First-principles data

r2SCAN predicts that ScVO4 in Cmcm has a mass per unit volume of 3.379 g/cm³, an average nearest-neighbor distance of 1.772 Å, an a-axis lattice constant of 5.696 Å, a unit-cell parameter b of 8.438 Å, a lattice parameter c of 6.539 Å and an average distance from the Sc site to its 6 nearest neighbors of 2.124 Å. Experimentally, ScVO4 (I41/amd) has a density of 3600 kg/m³.

r2SCAN gives TaIrCuAl in #216 a density of states effective mass for electrons of 0.76 m_0, an effective density of states for electrons at T = 300 K of 1.7e+19 cm⁻³, an energy separation between the two lowest conduction bands of 0.15 eV, a hole effective mass of 1.0 m_0, an effective hole mass for density of states calculations of 5.4 m_0 and an effective density of states in the valence band at 300 K of 3.2e+20 cm⁻³.

r2SCAN predicts that CsRb3Hg2Pb2 in #6 has a 5p-projected electron count per Cs site in the occupied bands of 6.0, an occupied Cs 5p band centre relative to the VBM of -10.23 eV, a 4p-projected electron count per Rb site in the occupied bands of 6.0, an occupied Rb 4p band centre relative to the VBM of -12.85 eV, a 5d-projected electron count per Hg site in the occupied bands of 9.9 and an occupied Hg 5d band centre relative to the VBM of -7.23 eV.

r2SCAN+rVV10 with HSE06 band edges gives S on the Br site (S_Br) in tungsten oxytetrabromide (WOBr4) in #79 (in equilibrium with the phases into which the crystal would decompose) (remark: further charges may be stable) a formation energy (charge -1, Fermi level at VBM) of 2.92 eV.

r2SCAN+rVV10 gives Th3Al4 in #71 a formation energy per atom of -0.40 eV atom⁻¹.

r2SCAN+rVV10 predicts that GaAlS3 in #12 has a layer thickness d (between outermost atomic centres) of 8.24 Å, an interlayer d-spacing of the bulk of 9.89 Å and a shortest distance between atoms in adjacent layers of 3.58 Å.

LDA gives a sheet of W4MoS6Te4 (remark: doubtful) an electron affinity of 3.89 eV.

HSE06 gives hafnium tungstate (HfW2O8) in #198 a calculated bandgap of 5.46 eV.

HSE06 gives C 1s in zirconium carbosulfide MAX phase in #194 a binding energy with respect to E_F of 282.25 eV.

r2SCAN predicts that the neutral P vacancy (V_P) (3-fold site) in CaP4 in #14 (30-atom cell) has a total spin moment m_s of the cell of 1 μ_B and a maximum local spin moment of 0.259 μ_B.

PBEsol+U predicts that europium perchlorate (Eu(ClO4)3) in #176 has a high-frequency dielectric constant of 2.74, a vibrational part of the static dielectric constant of 5.10, a refr. index of 1.66, a birefringence of 0.067, a normal-incidence reflectivity from ε_∞ of 0.061 and an electronic polarizability volume of 19.0 Å³ per formula unit.

GFN1-xTB (tight binding) gives PtNb2Se6 in #12 (-0.8% biaxial strain in the (010) plane) a D(E) averaged from about 0.2 eV below to about 0.2 eV above E_F of 0.435 states/eV per atom.

PBEsol predicts that Ir3Pt in #139 has a calculated bandgap of 0.00 eV.

r2SCAN predicts that TaRhZn in #194 has a hyperbolic spectral bandwidth Δ(ħω) of 0.00 eV and a mean imaginary part of the interband dielectric function from 800 to 2500 nm of 31.

r2SCAN gives Yb2Te2S2O13 in #2 a 5d-projected electron count per Yb site in the occupied bands of 1.2, an occupied Yb 5d band centre relative to the VBM of -3.69 eV, a 4f-projected electron count per Yb site in the occupied bands of 13, an occupied Yb 4f band centre relative to the VBM of -1.27 eV, a 5s-projected electron count per Te site in the occupied bands of 1.3 and an occupied Te 5s band centre relative to the VBM of -7.77 eV.

MACE-MPA-0 (machine-learned potential) gives Mg3SnO in #221 a formation energy per atom of -1.13 eV atom⁻¹.